{"compound": "Mo3S3Br", "space_group": "R-3", "system": "Br_Mo^0 center, 28-atom cell", "method": "HSE06", "density of electronic states g(E) within roughly 0.4 eV on either side of the Fermi level [states/eV per atom]": 0.276}
{"compound": "palladium tin sulfide (PdSnS)", "space_group": "Pca21", "system": "n-type conduction", "method": "HSE06+SOC", "peak relaxation-time-normalized power factor at 300 K [×10¹⁰ W/(m K² s)]": 9.9, "peak relaxation-time-normalized power factor at 600 K [×10¹⁰ W/(m K² s)]": 32, "peak relaxation-time-normalized power factor at 900 K [×10¹⁰ W/(m K² s)]": 56}
{"compound": "scandium platinum selenide (Sc6PtSe2)", "space_group": "P-62m", "method": "r2SCAN", "interband ε2 at 0.5 eV": 46, "interband ε2 at 0.75 eV": 36, "interband ε2 at 1 eV": 23, "interband ε2 at 1.25 eV": 34, "interband ε2 at 1.5 eV": 27, "interband ε2 at 2 eV": 16}
{"compound": "FeAsP", "space_group": "Pmn21", "method": "r2SCAN", "one-dimensional r.m.s. amplitude of vibration of iron atoms at 0 K [Å]": 0.034, "one-dimensional r.m.s. amplitude of vibration of arsenic atoms at 0 K [Å]": 0.034, "one-dimensional r.m.s. amplitude of vibration of phosphorus atoms at 0 K [Å]": 0.042}